Calculated properties

r²SCAN predicts that Rb$_{3}$Ir$_{4}$Te$_{8}$ [No. 10] has a cell volume V (15 atoms) of 466.5 Å³ and a volume per atom of 31.10 Å³.
r²SCAN gives Zr2Mo3WN6 [Cm] a cell volume V of 259.2 Å³ and a number of formula units Z of 2.
r²SCAN predicts that Rb$_{3}$SbBr$_{6}$ [No. 225] has a cell volume V of 1718 Å³, a number of atoms in the cell of 40 and a volume per atom of 42.96 Å³.
r2SCAN+rVV10 gives AgI$_{2}$ [No. 12] a cell volume V of 435.2 Å³ and a number of atoms in the cell of 12.
GGA-PBEsol predicts that Ni$_{7}$Ga [No. 139] has a cell volume V of 170.6 Å³ and a number of formula units Z of 2.
HSE predicts that HgZn$_{3}$S$_{2}$Te$_{2}$ [No. 160] has a cell volume V (hexagonal axes) of 617.2 Å³ and a number of formula units Z of 3.
r2SCAN+rVV10 predicts that La$_{3}$WO$_{6}$Cl$_{3}$ [No. 176] has a cell volume V of 415.0 Å³ and a number of formula units Z of 2.
r2SCAN+rVV10 predicts that Zr4NCl6 [P-3m1] has a cell volume V of 218.5 Å³, a number of formula units Z of 1 and a volume per atom of 19.86 Å³.
GGA-PBE predicts that K$_{2}$LiScSb$_{2}$ [No. 72] has a cell volume V of 790.3 Å³, a number of atoms in the cell of 24 and a volume per atom of 32.93 Å³.
r²SCAN predicts that Cu$_{2}$Ni$_{3}$Sn$_{2}$ [No. 8] has a cell volume V (14 atoms) of 211.0 Å³.
r2SCAN+rVV10 gives HfPdCo [No. 107] a cell volume V of 93.28 Å³ and a number of formula units Z of 2.
r2SCAN0 gives TlLaSc7In7F48 [R3] a cell volume V (hexagonal axes) of 3107 Å³ and a number of formula units Z of 3.
AM05 gives PdMg [R-3m] a cell volume V (hexagonal axes) of 94.15 Å³ and a number of atoms in the cell of 6.
BEEF-vdW gives La2CoGa [R3m] (remark: doubtful: it relaxed to a cell whose proportions differ from the given one's by over 8%) a cell volume V (hexagonal axes) of 321.6 Å³ and a number of formula units Z of 3.
r²SCAN gives LiAl$_{2}$SbO$_{6}$ [No. 31] a cell volume V (20 atoms) of 193.4 Å³.
PW91 gives CdMg$_{4}$S$_{5}$ [No. 160] a cell volume V (hexagonal axes) of 721.1 Å³ and a number of formula units Z of 3.
GGA-PBE gives LiPb2O6I [Fm-3m] a cell volume V of 527.6 Å³ and a number of formula units Z of 4.
SevenNet-l3i5 (machine-learned potential) predicts that Pt$_{2}$Co$_{5}$Al$_{7}$ [No. 10] has a cell volume V (14 atoms) of 174.5 Å³.
HSE predicts that Ti$_{5}$Mo$_{4}$ [No. 164] has a cell volume V (Z = 1) of 143.8 Å³ and a volume per atom of 15.98 Å³.
r2SCAN+rVV10 gives Ni$_{2}$AuAgSn$_{4}$ [No. 10] a cell volume V (Z = 1) of 154.8 Å³.
GGA-PBEsol gives AgCuI$_{2}$ [No. 166] a cell volume V (hexagonal axes, 12 atoms) of 291.3 Å³.
GGA-PBEsol gives Sr$_{4}$NiPd [No. 26] a cell volume V (12 atoms) of 414.0 Å³.
GGA-PBEsol predicts that SbAuF6 [Immm] has a cell volume V of 320.1 Å³, a number of formula units Z of 2 and a volume per atom of 20.01 Å³.
PET-OMAD-S+D3(BJ) (machine-learned potential) gives Na2HgBr4 [Cmmm] a cell volume V (Z = 2) of 377.7 Å³ and a volume per atom of 26.98 Å³.
r²SCAN gives Hf$_{24}$PbSi$_{15}$ [No. 44] a cell volume V of 1461 Å³ and a number of atoms in the cell of 80.
GGA-PBEsol gives Mn$_{2}$PtCdSb$_{2}$ [No. 6] a cell volume V (6 atoms) of 128.9 Å³.
r²SCAN gives Lu2NBi [P4/nmm] a cell volume V of 174.4 Å³ and a number of formula units Z of 2.
PET-OMat-S (machine-learned potential) gives Ag$_{2}$CdSiTe$_{4}$ [No. 42] a cell volume V of 1037 Å³, a number of atoms in the cell of 32 and a volume per atom of 32.42 Å³.
PET-OMAD-S (machine-learned potential) predicts that AgZr$_{2}$Au$_{3}$ [No. 123] has a cell volume V of 110.7 Å³ and a number of formula units Z of 1.
r²SCAN predicts that Ba3Sc4O9 [R-3] has a cell volume V (hexagonal axes) of 691.3 Å³, a number of formula units Z of 3 and a volume per atom of 14.40 Å³.
r²SCAN predicts that WIn$_{2}$OF$_{5}$ [No. 107] has a cell volume V (18 atoms) of 332.8 Å³ and a volume per atom of 18.49 Å³.
GGA-PBEsol gives TiW$_{2}$B$_{4}$ [No. 71] a cell volume V of 132.0 Å³ and a number of atoms in the cell of 14.